* Sc4RuGa3 (P4/mmm): r2SCAN real part of the dielectric function at 633 nm 2.1, dielectric loss factor ε″ at 633 nm wavelength 28
* Y3IrAg2In3 (P-62m, #189): r2SCAN real part of the dielectric function at 633 nm 4.3, dielectric loss factor ε″ at 633 nm wavelength 18
* Hf2PdH2 (I4/mmm, #139): r2SCAN real part of the dielectric function at 633 nm -2.8, dielectric loss factor ε″ at 633 nm wavelength 9.8
* YScPd4Sn2 (R-3m): r2SCAN real part of the dielectric function at 633 nm -4.2, dielectric loss factor ε″ at 633 nm wavelength 12
* Sc3Zn2Al4 (C2/m, #12): r2SCAN real part of the dielectric function at 633 nm 0.71, dielectric loss factor ε″ at 633 nm wavelength 16
* Zr10Bi7 (P-31m, #162): r2SCAN real part of the dielectric function at 633 nm -0.33, dielectric loss factor ε″ at 633 nm wavelength 18
* Ag5Al3 (P-1, #2): r2SCAN real part of the dielectric function at 633 nm -17, dielectric loss factor ε″ at 633 nm wavelength 23
* La2Pd4GaSi3 (P-4m2, #115): r2SCAN real part of the dielectric function at 633 nm -4.2, dielectric loss factor ε″ at 633 nm wavelength 13
* LuRhAl (Pnma, #62): r2SCAN real part of the dielectric function at 633 nm -2.2, dielectric loss factor ε″ at 633 nm wavelength 16
* LaPdPtGa2 (P4/nmm): r2SCAN real part of the dielectric function at 633 nm -7.0, dielectric loss factor ε″ at 633 nm wavelength 13
* YHfZn4 (Pmmm, #47): r2SCAN real part of the dielectric function at 633 nm -5.2, dielectric loss factor ε″ at 633 nm wavelength 14
* CaIn (Cmmm, #65): r2SCAN real part of the dielectric function at 633 nm -7.0, dielectric loss factor ε″ at 633 nm wavelength 14
* NdCu4Au (F-43m, #216): r2SCAN real part of the dielectric function at 633 nm 12, dielectric loss factor ε″ at 633 nm wavelength 14
* NiCuSb4 (P2_1/c, #14): r2SCAN real part of the dielectric function at 633 nm -10, dielectric loss factor ε″ at 633 nm wavelength 38
* Ni4Rh5 (I4/mmm, #139): r2SCAN real part of the dielectric function at 633 nm -23, dielectric loss factor ε″ at 633 nm wavelength 29
* LiBaIn (I4/mmm, #139): r2SCAN real part of the dielectric function at 633 nm -7.3, dielectric loss factor ε″ at 633 nm wavelength 23